crystal; symmetry; method; remark; p type limit above valence band [eV]; n type limit below conduction band [eV]
Sc2S3; C2/m; r2SCAN with HSE06 band edges; -; 0.68; -0.61
Rb2AgNbS4; Fddd; r2SCAN+rVV10 with HSE06 band edges; only lower bounds; 0.50; 0.81